In2BiO5 (space group C2/c) by r²SCAN → density 7.61 g cm⁻³, formation energy ΔEcp relative to the most competing phases 107 meV per atom, cohesive energy (E_coh) 4.10 eV/atom, N(EF) 0.32 per eV per atom
glassy Ge30Si16S54 by a learned potential → density 2.659 g cm⁻³, number density of atoms 36.732 atoms/nm³, mean coordination number 2.871
NbKO2 (space group R3m) by r²SCAN → density 5.36 g cm⁻³, formation energy ΔEcp relative to the most competing phases 41 meV per atom, cohesive energy (E_coh) 5.55 eV/atom
AgNCO (space group R3m) by HSE06 → density 3.873 g cm⁻³, mean distance to the closest neighbouring atom 1.492 Å, unit-cell parameter a 3.800 Å, c lattice constant 15.41 Å, mean Ag-site bond distance (CN = 6) 2.616 Å
glassy Ge10As5Te85 by r²SCAN+rVV10 (remark: a learned potential made the glass) → density 5.51 g cm⁻³
Cu2PtAg (space group P2/m), 1 + 1 superlattice by r²SCAN → density 12.67 g cm⁻³, mean distance to the closest neighbouring atom 2.652 Å, unit-cell parameter a 4.514 Å, cell parameter along the b axis 2.786 Å, c lattice constant 4.782 Å, interaxial angle β in the conventional cell 110.4 deg
CoPd2Pt (space group P4mm) by r²SCAN → density 13.7 g cm⁻³
Ni5Ge2 (space group Cccm) by r²SCAN → density 9.00 g cm⁻³
glassy Ge8Sb55S37 by r²SCAN+rVV10 (remark: a learned potential made the glass) → density 4.84 g cm⁻³
FeGe2 (space group P42/mnm) by r²SCAN → density 6.787 g cm⁻³, mean distance to the closest neighbouring atom 2.300 Å, unit-cell parameter a 5.797 Å, c lattice constant 2.928 Å, min. NN distance for Fe 2.300 Å; vs experimental value: FeGe2 (tetragonal, I4/mcm): density = 7.7 g/cm³
CrW4 (space group R-3m) by r²SCAN → density 17.31 g cm⁻³, formation energy ΔEcp relative to the most competing phases 113 meV per atom, cohesive energy (E_coh) 6.96 eV/atom, N(EF) 0.45 per eV per atom
TiHf2N4 (space group Pbam) by r²SCAN → density 9.90 g cm⁻³, formation energy ΔEcp relative to the most competing phases 61 meV per atom, cohesive energy (E_coh) 6.98 eV/atom
GaSn3As5 (space group P222) by r²SCAN+rVV10 → density 5.60 g cm⁻³, formation energy ΔEcp relative to the most competing phases 19 meV per atom, cohesive energy (E_coh) 3.34 eV/atom
MgRb4F6 (space group R-3c) by r²SCAN+rVV10 → density 3.96 g cm⁻³, formation energy ΔEcp relative to the most competing phases 30 meV per atom, cohesive energy (E_coh) 4.16 eV/atom
FeRu2B (space group P63/mmc) by r²SCAN → density 9.56 g cm⁻³, formation energy ΔEcp relative to the most competing phases 111 meV per atom, cohesive energy (E_coh) 5.93 eV/atom, N(EF) 0.58 per eV per atom
Al3CrO6 (space group R-3) by r²SCAN+U → density 4.32 g cm⁻³, formation energy ΔEcp relative to the most competing phases 9 meV per atom